Calculated properties

r²SCAN predicts that Ir6Zn3ZrAl2 (space group No. 71) has a cell volume (Z = 2) of 340.1 Å³. AM05 gives Na2AgCl3 (space group I4/mmm) a cell volume of 266.5 Å³ and a number of atoms in the cell of 12. GGA-PBEsol gives Y2GaAl2N5 (space group No. 160) a cell volume (hexagonal axes, Z = 3) of 403.3 Å³. HSE gives rock-salt GaTe (space group Fm-3m) a cell volume of 200.0 Å³ and a number of formula units Z of 4. r²SCAN predicts that Hf3Ru2Ir (space group P4/mmm) has a cell volume (6 atoms) of 102.2 Å³. GGA-PBEsol gives quaternary Heusler MnCoNiSn a cell volume (Z = 4) of 209.9 Å³ and a volume per atom of 13.12 Å³. GGA-PBEsol predicts that KCl3 (space group No. 2) has a cell volume (8 atoms) of 255.7 Å³. PET-OMATPES (a learned potential that was trained on r2SCAN), at its own relaxed structure and not DFT's predicts that chrysoberyl (BeAl2O4) has a cell volume (28 atoms) of 227.1 Å³ and a volume per atom of 8.110 Å³. DFT-LDA predicts that PbTiO3 (space group No. 221) has a cell volume (5 atoms) of 58.56 Å³. r2SCAN+rVV10 predicts that Cu3Ge (space group No. 221) has a cell volume of 49.11 Å³ and a number of formula units Z of 1. r²SCAN predicts that Sc2SbS (space group No. 160) has a cell volume (hexagonal axes, Z = 3) of 256.7 Å³. r²SCAN predicts that Ba2MgSi2 (space group No. 63) has a cell volume (Z = 4) of 598.2 Å³ and a volume per atom of 29.91 Å³.